formula & symmetry & system & method & remark & result \\
\hline
V$_{2}$Mo$_{2}$SSe$_{7}$ & P3m1 & - & r2SCAN+rVV10 & - & lowest zone-centre optic mode frequency (negative when imaginary) 16.80 cm⁻¹ \\
La6UO12 & R-3 & - & r2SCAN & - & second-order elastic constant C$_{11}$ 203 GPa; second-order elastic constant C$_{12}$ 105 GPa; second-order elastic constant C$_{13}$ 81.0 GPa; second-order elastic constant C$_{33}$ 206 GPa; second-order elastic constant C$_{44}$ 51.9 GPa; second-order elastic constant C$_{14}$ -3.6 GPa \\
Ca2RhC2 & P-3m1 & - & r2SCAN & - & calculated band gap 0.00 eV \\
Rb$_{2}$PaPo$_{3}$ & C2/m & - & r2SCAN+rVV10 & - & hull distance 0.0 meV/atom; E$_{coh}$ per atom 3.64 eV atom⁻¹; density 6.59 g/cm3; DFT+SOC formation energy -0.921 eV atom⁻¹ \\
Ag$_{2}$VSe$_{4}$ & P$\bar{4}$2m & - & r2SCAN+rVV10 & - & EFG tensor eigenvalue V$_{zz}$ for Se -11.9 ×10²¹ V/m²; asymmetry parameter of the electric field gradient at Se 0.80 \\
GaAl$_{5}$ & P$\bar{6}$m2 & - & HSE06 & - & calculated band gap 0.00 eV \\
Ca$_{2}$Al$_{2}$O$_{5}$ & Fmmm & - & r2SCAN & - & conduction-band Fröhlich electron–phonon coupling constant 2.09; electron polaron binding energy E$_{p}$ 163 meV; conduction-band polaron mass 0.72 mₑ; hole Fröhlich parameter α$_{h}$ 4.08; hole polaron binding energy 333 meV; mean energy of the longitudinal polar phonons 76 meV \\
CaSc$_{2}$O$_{4}$ & Pnma & - & r2SCAN & - & formation energy per atom -3.69 eV atom⁻¹ \\
Ba3MgGeN4 & Pnna & at 300 K & r2SCAN & - & lattice thermal conductivity (κ$_{l}$) along [100] 1.9 W/m·K; κ$_{lat}$ (b axis) 3.0 W/m·K; κ$_{L}$ along c 1.7 W/m·K \\
Ta$_{4}$Rh$_{5}$ & I4/mmm & - & r2SCAN & - & lightness (L*) 80; CIE 1976 a* coordinate 0.00; yellowness (b*) 0.00; chroma (C*$_{ab}$) 1 \\
In$_{2}$TaCl$_{6}$ & I4/mmm & - & r2SCAN+rVV10 shifted to the HSE06 gap & - & calculated absorption onset relative to the band gap 1.36 eV; optical absorption edge at 10 μm⁻¹ (direct transitions only) 4.34 eV; optical absorption coefficient for vertical transitions at a wavelength of 589 nm 0.050 per μm; photovoltaic efficiency limit of a 0.5 μm film from direct optical transitions 5.0 % \\
TlPuF$_{4}$ & P4/mmm & - & r2SCAN & - & distance between the nearest plutonium and fluorine atoms 2.40 Å; distance between the nearest thallium and fluorine atoms 2.83 Å \\
Sr$_{3}$Pd$_{7}$Sb$_{2}$ & P2/m & - & r2SCAN & - & total DOS at the Fermi energy calculated with SOC 0.36 per eV per atom \\
TaCuGa$_{2}$ & P4/mmm & - & LDA & - & N(E) within ~0.2 eV of E$_{F}$ 0.214 states/eV per atom; average band velocity magnitude at E$_{F}$ 7.953 10⁵ m/s \\
In3AlAs4 & P-43m & (110) surface, ending in As over 2 In and, on the other side, ending in InAlAs2 over As & r2SCAN+rVV10 & - & γ$_{avg}$ 0.75 J m⁻²; directionally averaged mean tensile surface stress f 0.6 N/m \\
antiperovskite Sr$_{3}$SbN & Pm$\bar{3}$m & - & r2SCAN and r2SCAN+rVV10 & - & high-frequency relative permittivity 8.22; ionic part of the relative permittivity 19.1; index of refraction (n) 2.87; birefringence Δn 0.000; below-gap reflectance 0.233; clamped-ion polarisability 23.2 Å³ per formula unit \\
tetragonal ZnSnAs$_{2}$(110)/α-Ge$_{3}$N$_{4}$(10$\bar{1}$0) heterointerface & - & - & r2SCAN+rVV10 with HSE06 band edges & - & valence band offset of ZnSnAs$_{2}$ with respect to Ge$_{3}$N$_{4}$ 1.20 eV; conduction band offset of ZnSnAs$_{2}$ with respect to Ge$_{3}$N$_{4}$ -1.98 eV \\
ZnGa$_{7}$Al$_{4}$ & P$\bar{1}$ & - & r2SCAN & metallic, and in good metals electrons carry most of the heat & K/μ 6.68; longitudinal wave velocity 3.89 km s⁻¹; v$_{t}$ 1.37 km s⁻¹; average elastic wave velocity v$_{m}$ 1.56 km s⁻¹; Debye temperature θ$_{D}$ 182 K; minimal lattice thermal conductivity (k$_{min}$) 0.57 W/m·K \\
Pt4AuP & C2/c & - & r2SCAN & - & 450 nm reflectance 49 %; 550 nm reflectance 52 %; 633 nm reflectance 54 %; 650 nm reflectance 54 % \\
Cu4Sn2BiSb & P-6m2 & 2 + 2 superlattice & PET-MAD-S 1.6 (machine-learned potential) & - & formation energy per atom 0.04 eV atom⁻¹ \\
CrOSe & C2/m & T = 300 K & r2SCAN & - & intragranular κ$_{lat}$ along the a axis (grain size 100 nm) 6.5 W/m·K; intragrain lattice thermal conductivity along b for a grain size of 100 nm 10 W/m·K; lattice thermal conductivity along the c axis within a single 100 nm grain 12 W/m·K \\
Pb$_{2}$ZrTiO$_{6}$ & I4mm & electron carriers & r2SCAN with spin–orbit coupling & - & thermoelectric power at 600 K and a carrier density of 1e+18 cm⁻³ -672 uV/K; thermoelectric power at 600 K and a carrier density of 1e+19 cm⁻³ -474 uV/K; thermoelectric power at 600 K and a carrier density of 1e+20 cm⁻³ -281 uV/K; thermoelectric power at 600 K and a carrier density of 1e+21 cm⁻³ -105 uV/K \\
ErCmS$_{3}$ & Cmcm & - & r2SCAN & - & formation energy per atom -2.34 eV atom⁻¹ \\
MnAu$_{5}$ & Pmmn & ferromagnetic order & r2SCAN & doubtful: two programs disagree under PBEsol & refractive index at 193 nm 1.395 \\
tetragonal ZrO$_{2}$(100)/pyroxene-type BiGaO$_{3}$(001) interface & - & - & r2SCAN+rVV10 & - & ideal work of separation 1.29 J m⁻²; minimum interfacial distance 2.09 Å; potential step due to the interface dipole -0.624 eV \\
AgV2S4 & C2/m & - & r2SCAN & - & EFG tensor eigenvalue V$_{zz}$ for Ag -3.06 ×10²¹ V/m²; asymmetry parameter of the electric field gradient at Ag 0.98; EFG tensor eigenvalue V$_{zz}$ for V 2.36 ×10²¹ V/m²; asymmetry parameter of the electric field gradient at V 0.38; absolute value of the nuclear quadrupole coupling constant of vanadium 2.97 MHz; highest-frequency V NQR line 0.626 MHz \\
Er2O2(CN2) & P-3m1 & - & r2SCAN & without LO-TO splitting & highest Γ-point phonon frequency 2141 cm⁻¹ \\
Co$_{4}$Ni$_{2}$Pt$_{3}$ & C2/m & - & EAM (force field) & - & K$_{0}$ 189 GPa \\
Pr3UO6Cl3 & P63/m & - & r2SCAN & - & F$_{vib}$(50 K) 48 meV/atom; F$_{vib}$(100 K) 45 meV/atom; F$_{vib}$(200 K) 31 meV/atom; F$_{vib}$(298 K) 8 meV/atom; F$_{vib}$(600 K) -103 meV/atom; F$_{vib}$(1000 K) -307 meV/atom \\
Mg$_{7}$Si$_{4}$O$_{14}$(OH)$_{2}$ & C2 & - & BEEF-vdW & - & unit-cell edge length a 10.358 Å; lattice parameter b 11.763 Å; c 5.740 Å; lattice parameter β 126.40 ° \\
Ca$_{4}$Au$_{5}$Ge$_{2}$ & P2/m & - & r2SCAN & - & interband imaginary permittivity ε″ at 0.5 eV 45; interband imaginary permittivity ε″ at 0.75 eV 29; interband imaginary permittivity ε″ at 1 eV 31; interband imaginary permittivity ε″ at 1.25 eV 24; interband imaginary permittivity ε″ at 1.5 eV 25; interband imaginary permittivity ε″ at 2 eV 12 \\
TiCo10B3 & Fm-3m & - & r2SCAN & - & DOS(E$_{F}$) 0.75 per eV per atom \\